First-principles data

Er3Cu3Sb4 (space group No. 220); r2SCAN; root-mean-square displacement of Er along one axis at 0 K 0.036 Å; root-mean-square displacement of Cu along one axis at 0 K 0.044 Å; root-mean-square displacement of Sb along one axis at 0 K 0.035 Å
weberite-type Gd3NbO7 (space group No. 20); r2SCAN; root-mean-square displacement of Gd along one axis at 0 K 0.032 Å; root-mean-square displacement of Nb along one axis at 0 K 0.032 Å; root-mean-square displacement of O along one axis at 0 K 0.058 Å
MgZrN2 (space group No. 62); r2SCAN; root-mean-square displacement of Mg along one axis at 0 K 0.050 Å; root-mean-square displacement of Zr along one axis at 0 K 0.032 Å; root-mean-square displacement of N along one axis at 0 K 0.053 Å
τ7-Fe2Al3Si3; r2SCAN; root-mean-square displacement of Fe along one axis at 0 K 0.036 Å; root-mean-square displacement of Al along one axis at 0 K 0.052 Å; root-mean-square displacement of Si along one axis at 0 K 0.049 Å
thiogallate-type CdAl2S4; r2SCAN; root-mean-square displacement of Cd along one axis at 0 K 0.046 Å; root-mean-square displacement of Al along one axis at 0 K 0.052 Å; root-mean-square displacement of S along one axis at 0 K 0.053 Å
Y6UO12 (space group No. 148); r2SCAN; root-mean-square displacement of Y along one axis at 0 K 0.035 Å; root-mean-square displacement of U along one axis at 0 K 0.024 Å; root-mean-square displacement of O along one axis at 0 K 0.057 Å
HoPtSb (space group No. 216); r2SCAN; root-mean-square displacement of Ho along one axis at 0 K 0.031 Å; root-mean-square displacement of Pt along one axis at 0 K 0.032 Å; root-mean-square displacement of Sb along one axis at 0 K 0.034 Å
Ba2LaAlTe5 (space group No. 36); r2SCAN+rVV10; root-mean-square displacement of Ba along one axis at 0 K 0.043 Å; root-mean-square displacement of La along one axis at 0 K 0.039 Å; root-mean-square displacement of Al along one axis at 0 K 0.057 Å; root-mean-square displacement of Te along one axis at 0 K 0.042 Å
ZnF3 (space group No. 167); r2SCAN; root-mean-square displacement of Zn along one axis at 0 K 0.040 Å; root-mean-square displacement of F along one axis at 0 K 0.067 Å
MgSn2O5 (space group No. 63); r2SCAN; root-mean-square displacement of Mg along one axis at 0 K 0.051 Å; root-mean-square displacement of Sn along one axis at 0 K 0.030 Å; root-mean-square displacement of O along one axis at 0 K 0.056 Å
scrutinyite-type SnO2; r2SCAN; root-mean-square displacement of Sn along one axis at 0 K 0.029 Å; root-mean-square displacement of O along one axis at 0 K 0.052 Å
cubic Tm2O3; r2SCAN; root-mean-square displacement of Tm along one axis at 0 K 0.028 Å; root-mean-square displacement of O along one axis at 0 K 0.052 Å
SrZnNiF6 (space group No. 163); r2SCAN+U; root-mean-square displacement of Sr along one axis at 0 K 0.042 Å; root-mean-square displacement of Zn along one axis at 0 K 0.044 Å; root-mean-square displacement of Ni along one axis at 0 K 0.043 Å; root-mean-square displacement of F along one axis at 0 K 0.067 Å
rock-salt ScSe (space group Fm-3m); r2SCAN; root-mean-square displacement of Sc along one axis at 0 K 0.055 Å; root-mean-square displacement of Se along one axis at 0 K 0.041 Å
BaHfN2 (space group No. 129); r2SCAN; root-mean-square displacement of Ba along one axis at 0 K 0.039 Å; root-mean-square displacement of Hf along one axis at 0 K 0.027 Å; root-mean-square displacement of N along one axis at 0 K 0.060 Å
Sr2Ti4O9F2 (space group No. 12); r2SCAN; root-mean-square displacement of Sr along one axis at 0 K 0.044 Å; root-mean-square displacement of Ti along one axis at 0 K 0.039 Å; root-mean-square displacement of O along one axis at 0 K 0.059 Å; root-mean-square displacement of F along one axis at 0 K 0.062 Å
Bi13O20 (space group No. 197); r2SCAN; root-mean-square displacement of Bi along one axis at 0 K 0.034 Å; root-mean-square displacement of O along one axis at 0 K 0.065 Å
Hf3Ni4Bi2Sb2 (space group No. 121); r2SCAN; root-mean-square displacement of Hf along one axis at 0 K 0.029 Å; root-mean-square displacement of Ni along one axis at 0 K 0.040 Å; root-mean-square displacement of Bi along one axis at 0 K 0.030 Å; root-mean-square displacement of Sb along one axis at 0 K 0.033 Å
Ba4OF6 (space group P42/nmc); r2SCAN; root-mean-square displacement of Ba along one axis at 0 K 0.038 Å; root-mean-square displacement of O along one axis at 0 K 0.064 Å; root-mean-square displacement of F along one axis at 0 K 0.069 Å
orthorhombic-I ZrO2 (space group Pbca); r2SCAN; root-mean-square displacement of Zr along one axis at 0 K 0.031 Å; root-mean-square displacement of O along one axis at 0 K 0.054 Å
CuPtO2 (space group No. 53); r2SCAN; root-mean-square displacement of Cu along one axis at 0 K 0.041 Å; root-mean-square displacement of Pt along one axis at 0 K 0.027 Å; root-mean-square displacement of O along one axis at 0 K 0.049 Å
chalcopyrite-type LiPN2; r2SCAN; root-mean-square displacement of Li along one axis at 0 K 0.081 Å; root-mean-square displacement of P along one axis at 0 K 0.036 Å; root-mean-square displacement of N along one axis at 0 K 0.049 Å
Rb2Sn2O3 (space group No. 166); r2SCAN; root-mean-square displacement of Rb along one axis at 0 K 0.052 Å; root-mean-square displacement of Sn along one axis at 0 K 0.039 Å; root-mean-square displacement of O along one axis at 0 K 0.076 Å
NaTlF4 (space group P3121); r2SCAN; root-mean-square displacement of Na along one axis at 0 K 0.068 Å; root-mean-square displacement of Tl along one axis at 0 K 0.032 Å; root-mean-square displacement of F along one axis at 0 K 0.066 Å
ZnGaAlS4 (space group I-4); r2SCAN; root-mean-square displacement of Zn along one axis at 0 K 0.048 Å; root-mean-square displacement of Ga along one axis at 0 K 0.043 Å; root-mean-square displacement of Al along one axis at 0 K 0.051 Å; root-mean-square displacement of S along one axis at 0 K 0.051 Å
Ba2(CN2)Cl2 (space group C2/m); r2SCAN+rVV10; root-mean-square displacement of Ba along one axis at 0 K 0.042 Å; root-mean-square displacement of C along one axis at 0 K 0.061 Å; root-mean-square displacement of N along one axis at 0 K 0.068 Å; root-mean-square displacement of Cl along one axis at 0 K 0.063 Å
melilite-type Pr2Be2GeO7; r2SCAN; root-mean-square displacement of Pr along one axis at 0 K 0.031 Å; root-mean-square displacement of Be along one axis at 0 K 0.059 Å; root-mean-square displacement of Ge along one axis at 0 K 0.033 Å; root-mean-square displacement of O along one axis at 0 K 0.054 Å
YPtSn (space group P-62m); r2SCAN; root-mean-square displacement of Y along one axis at 0 K 0.039 Å; root-mean-square displacement of Pt along one axis at 0 K 0.033 Å; root-mean-square displacement of Sn along one axis at 0 K 0.035 Å
In7GeIrO8 (space group No. 216); r2SCAN; root-mean-square displacement of In along one axis at 0 K 0.036 Å; root-mean-square displacement of Ge along one axis at 0 K 0.035 Å; root-mean-square displacement of Ir along one axis at 0 K 0.026 Å; root-mean-square displacement of O along one axis at 0 K 0.056 Å